Crystal	Space group	Theory	Result
rhombohedral Bi2Se3	-	DFT (LDA)	unit cell volume (hexagonal axes, Z = 3) 414.0 Å³; volume per atom 27.60 Å³
NaAcSbH	#187	DFT-HSE06	unit cell volume (4 atoms) 94.04 Å³
Sc3AlN4	#221	DFT-PBE	unit cell volume 87.30 Å³; number of formula units Z 1
CdSiSe2S	#20	DFT-r2SCAN	unit cell volume (20 atoms) 532.6 Å³; volume per atom 26.63 Å³
Sc2NiAs	Amm2	DFT-PBEsol	unit cell volume (8 atoms) 137.5 Å³; volume per atom 17.19 Å³
Hf2CO	#129	DFT (LDA)	unit cell volume 92.52 Å³; number of atoms in the cell 8
MgV2Te2Se	#40	r2SCAN+rVV10	unit cell volume (Z = 4) 531.1 Å³
SrY	#65	DFT-PBEsol	unit cell volume 152.6 Å³; number of formula units Z 2; volume per atom 38.14 Å³
Cs3TlV2O6F2	#11	DFT-r2SCAN	unit cell volume (Z = 2) 594.2 Å³; volume per atom 21.22 Å³
WFeIr2	#139	DFT-PBEsol	unit cell volume (Z = 2) 109.8 Å³; volume per atom 13.73 Å³
TiVMnFe	P4mm	PET-OMat-S (machine-learned potential)	unit cell volume 49.53 Å³; number of atoms in the cell 4; volume per atom 12.38 Å³
SrCuAg	#187	DFT-PBEsol	unit cell volume 70.40 Å³; number of atoms in the cell 3